DFT results

When petedunnite (CaZnSi2O6) [No. 15] is calculated with rigid-ion Morse (force field), the cell volume (40 atoms) is 444.8 Å³. We ran r²SCAN+U on orthorhombic VWO4 [No. 65] and found that its cell volume is 131.0 Å³, its number of formula units Z is 2 and its volume per atom is 10.92 Å³. We ran r²SCANh on BeAl2S4 [Pnma] and found that its cell volume is 527.0 Å³, its number of formula units Z is 4 and its volume per atom is 18.82 Å³. We ran PET-OMAD-S+D3(BJ) (machine-learned potential) on monoclinic InBiS3 [No. 12] and found that its cell volume is 463.4 Å³ and its number of atoms in the cell is 20. When columbite-type tin dioxide is calculated with optB88-vdW, the cell volume is 151.4 Å³ and the number of atoms in the cell is 12. When tetragonal Fe2SiO3Se [No. 139] is calculated with r²SCAN+rVV10, the cell volume is 1863 Å³ and the number of atoms in the cell is 112. When SrAg2Au [R3m] is calculated with r²SCAN+SOC, the cell volume (hexagonal axes, 12 atoms) is 294.6 Å³. We ran EAM (force field) on orthorhombic Ag3Al5 [No. 38] (remark: doubtful: it relaxed to a cell whose proportions differ from the given one's by over 8%) and found that its cell volume is 266.7 Å³ and its number of formula units Z is 2. When brannerite-type CdV2O6 [C2/m] is calculated with PBEsol, the cell volume is 212.3 Å³ and the number of formula units Z is 2. We ran PBEsol on MgCd4SSe4 [Imm2] and found that its cell volume (20 atoms) is 540.7 Å³ and its volume per atom is 27.03 Å³. When trigonal CaSn2P2 [No. 164] is calculated with r²SCAN, the cell volume (5 atoms) is 131.8 Å³ and the volume per atom is 26.37 Å³. We ran HSE06 on CaB2C2 [I4/mcm] and found that its cell volume (Z = 4) is 211.2 Å³. When RbMnReCl7 [P3m1] is calculated with r²SCAN+U, the cell volume (Z = 1) is 271.5 Å³. We ran PBE+U on Na2AgFeO3 [P21/c] and found that its cell volume is 423.1 Å³, its number of atoms in the cell is 28 and its volume per atom is 15.11 Å³. We ran vdW-DF-C09 on hexagonal AlBP2 [No. 187] (remark: doubtful: it relaxed to a cell whose proportions differ from the given one's by over 8%) and found that its cell volume is 81.21 Å³ and its number of formula units Z is 1. We ran PBEsol on rhombohedral MgLa2FeSe6 [No. 148] and found that its cell volume (hexagonal axes, Z = 3) is 674.3 Å³.